First-principles data

Compound & Symmetry & Functional & Minimum N–H interatomic distance [angstrom] & Minimum C–H interatomic distance [angstrom] & Minimum C–O interatomic distance [angstrom] & Minimum C–N interatomic distance [angstrom] & First-neighbor distance r(C–C) [angstrom] & Minimum O–S interatomic distance [angstrom] \\
\hline
C18H20Ag2N4O6S2 & P-1 & r²SCAN+rVV10 & 1.02 & 1.08 & 1.24 & 1.35 & 1.38 & 1.45 \\